V2S3Te [P3m1] | r²SCAN+rVV10 | cell volume: 119.6 Å³ | number of formula units Z: 1